AlYB (space group Cmcm, #63) was studied in r2SCAN+D3(BJ), where its cell volume V equals 208.9 Å³ and its number of atoms in the cell equals 12.
Within r2SCAN+rVV10, UCe2K3Se6 (space group C2/m, #12) is found to have a cell volume V (24 atoms) of 742.6 Å³ and a volume per atom of 30.94 Å³.
Within DFT (r2SCAN), BiLu2O2 (space group I4/mmm, #139) is found to have a cell volume V of 190.0 Å³, a number of atoms in the cell of 10 and a volume per atom of 19.00 Å³.
TaTiC2 (space group R-3m, #166) was studied in DFT (PBE), where its cell volume V (hexagonal axes, Z = 3) equals 128.6 Å³.
Mg5Y (space group R32) was studied in MEAM (force field), where its cell volume V (hexagonal axes) equals 432.5 Å³ and its number of formula units Z equals 3.
Within DFT (r2SCAN), B2Al3P3Sb2 (space group R3m, #160) is found to have a cell volume V (hexagonal axes, Z = 3) of 597.2 Å³.
A15 GaMo3 (space group Pm-3n, #223) was studied in DFT (PBE), where its cell volume V (8 atoms) equals 122.3 Å³.
Au2ScRuO6 (space group Amm2) was studied in DFT (r2SCAN), where its cell volume V (Z = 4) equals 538.4 Å³.